LiSr$_{2}$SiO$_{4}$F (P2$_{1}$/m) by r2SCAN => electron DOS effective mass 0.49 mₑ, effective density of states in the conduction band at 300 K 8.5e+18 cm^-3, energy separation to the next conduction band 0.70 eV, hole eff. mass 2.4 mₑ, density-of-states mass m$_{d}$* for holes 4.9 mₑ, hole effective density of states (Nv) at 300 K 2.7e+20 cm^-3
rock-salt BaO (Fm-3m), interstitial O by r2SCAN with HSE06 band edges (remark: further charges may be stable) => charge-state transition level (2−/0) referenced to the VBM 2.20 eV
In$_{0.5}$Al$_{0.4375}$Ga$_{0.0625}$As$_{0.875}$P$_{0.125}$/InP on a (001) InP substrate by HSE06+SOC => conduction band offset (second layer relative to the first layer) -0.182 eV, valence band offset (first layer relative to the second layer) 0.181 eV, computed band gap E$_{g}$ of the first layer 1.39 eV, computed band gap E$_{g}$ of the second layer 1.38 eV
MgCu$_{4}$In (F$\bar{4}$3m) by r2SCAN => electron-phonon resistivity at 300 K 9.0 μΩ-cm
Y3ZrIn4 (P4/mmm) by r2SCAN => minimum In–In interatomic distance 3.10 Å, d$_{NN}$(Zr–In) 3.10 Å, d$_{NN}$(Y–In) 3.24 Å
AgAuCl6 (C2/m) by r2SCAN => band gap E$_{g}$ neglecting spin-orbit coupling (r2SCAN) 0.82 eV
Lu$_{2}$Ge$_{2}$O$_{7}$ (P$\bar{1}$), $\mathrm{Mg_{Lu}}$, 2i site at (0.23, 0.45, 0.24) by r2SCAN with HSE06 band edges (remark: further charges may be stable) => ZPL of the conduction-band-to-defect transition (initial charge state 0) 3.92 eV, structural relaxation energy after a defect of charge 0 captures an electron 1.21 eV, average vibrational quantum for electron capture by a centre of charge 0 57 meV, lower limit on the Huang–Rhys factor for electron capture by a center of charge 0 21.4, classical electron capture barrier for charge state 0 1.52 eV, PL band maximum ħω_max for radiative capture of a CBM electron in charge state 0 2.71 eV
Nb$_{12}$SnSb$_{3}$ (Pmmm) by r2SCAN => bulk resistivity times mean free path along the axis where the product is largest 26.5 ×10⁻¹⁶ Ω m²